First-principles data

| crystal | symmetry | method | constant-volume heat capacity (Cv, 50 K) [J/(mol K)] | constant-volume heat capacity (Cv, 100 K) [J/(mol K)] | constant-volume heat capacity (Cv, 200 K) [J/(mol K)] | constant-volume heat capacity (Cv, 298 K) [J/(mol K)] | constant-volume heat capacity (Cv, 600 K) [J/(mol K)] | constant-volume heat capacity (Cv, 1000 K) [J/(mol K)] |
|---|---|---|---|---|---|---|---|---|
| Ba2NiTe4O10Cl2 | P-1 | r2SCAN+U | 110 | 218 | 332 | 388 | 446 | 464 |
| La8O8Te3Se | P4/mmm | r2SCAN meta-GGA | 148 | 272 | 394 | 444 | 484 | 494 |